Computed values

LaHgSb [Cmcm] / r2SCAN+D4 / conventional cell volume (Z = 8): 746.9 Å³
RbCdInF<sub>6</sub> [P312] / r²SCAN / volume of the conventional unit cell: 172.8 Å³ / number of formula units Z: 1 / volume per atom: 19.20 Å³
Hf<sub>2</sub>TiO<sub>6</sub> [P4<sub>2</sub>/mnm] / r2SCANh / cell volume: 211.3 Å³ / number of atoms in the cell: 18 / volume per atom: 11.74 Å³
TbLu [P-6m2] / r²SCAN / conventional cell volume (Z = 1): 62.64 Å³ / volume per atom: 31.32 Å³
Ti<sub>4</sub>MoNi<sub>3</sub> [Pmmm] / r²SCAN / cell volume: 111.4 Å³ / number of atoms in the cell: 8
SnN<sub>2</sub>O<sub>6</sub> [P2<sub>1</sub>] / r2SCAN+rVV10 / cell volume (72 atoms): 905.0 Å³ / volume per atom: 12.57 Å³
Ti3Cu2Zn [P2/m] / r²SCAN / unit-cell volume: 87.66 Å³ / number of atoms in the cell: 6
SrZnO<sub>2</sub> [Pnma] / SevenNet-0+D3(BJ) (machine-learned potential) / conventional cell volume (16 atoms): 221.3 Å³ / volume per atom: 13.83 Å³
SnCdSeTe [P4/mmm] / PET-MAD-S 1.6 (machine-learned potential) / volume of the conventional unit cell (Z = 1): 110.6 Å³ / volume per atom: 27.66 Å³
AgMg<sub>4</sub>As<sub>3</sub> [P-6m2] / revPBE / unit cell volume: 189.3 Å³ / number of formula units Z: 1
Ti<sub>2</sub>RhCu<sub>2</sub>Ge<sub>2</sub>Si<sub>2</sub> [Cmce] / r²SCAN / volume of the unit cell: 514.4 Å³ / number of atoms in the cell: 36
InAl<sub>2</sub>N<sub>3</sub> [P3m1] / GGA-PBEsol / cell volume (12 atoms): 144.7 Å³ / volume per atom: 12.06 Å³
LaY<sub>3</sub>Sn<sub>4</sub> [Cm] / r²SCAN / unit cell volume (Z = 2): 460.6 Å³
MgLaYAl [F-43m] / HISS / cell volume (Z = 4): 432.9 Å³
CoMnV4O12 [P1] / r2SCAN+U / cell volume: 246.6 Å³ / number of formula units Z: 1 / volume per atom: 13.70 Å³
Ir<sub>2</sub>NiCoAl<sub>4</sub> [Cmmm] / GGA-PBEsol / unit cell volume (Z = 2): 199.4 Å³ / volume per atom: 12.46 Å³